DFT results

With PBEsol, we obtain for cobalt metal [Fm-3m, cubic] a cell volume (4 atoms) of 41.73 Å³ and a volume per atom of 10.43 Å³.
With r²SCAN, we obtain for HoNaS₂ [R-3m, rhombohedral] a cell volume V (hexagonal axes) of 267.8 Å³ and a number of formula units Z of 3.
With r²SCAN, we obtain for β-V₃S a unit cell volume of 398.1 Å³ and a number of atoms in the cell of 32.
Calculations on Fe₇Ge [Im-3m, cubic] with r²SCAN yield a conventional cell volume of 190.4 Å³ and a number of formula units Z of 2.
With PBEsol, we obtain for caesium lead bromide [R-3c, rhombohedral] a unit cell volume (hexagonal axes) of 1183 Å³ and a number of atoms in the cell of 30.
Calculations on Li2CP2 [I4/mmm] with PBEsol yield a conventional cell volume of 235.2 Å³, a number of atoms in the cell of 10 and a volume per atom of 23.52 Å³.
Calculations on Zr2O [P-3m1] with r²SCAN yield a unit cell volume (Z = 1) of 48.29 Å³ and a volume per atom of 16.10 Å³.
Calculations on NaCu4Cd2Ga5 [P4/mbm] with r²SCAN yield a volume of the unit cell (Z = 2) of 386.6 Å³.
Calculations on Mn₂VO₅H [Pnma, orthorhombic] with r2SCAN+U yield a unit cell volume of 831.6 Å³ and a number of atoms in the cell of 72.
With r2SCAN+rVV10, we obtain for C₁₉H₁₈O₂ [P2₁, monoclinic] a unit cell volume (78 atoms) of 723.1 Å³ and a volume per atom of 9.270 Å³.
With MS-B86bl, we obtain for RhMgN [P4₂/mmc, tetragonal] a unit cell volume (Z = 2) of 80.78 Å³.
With PBEsol, we obtain for WTi₂Ge₆ [C222, orthorhombic] a conventional cell volume (Z = 2) of 273.7 Å³ and a volume per atom of 15.20 Å³.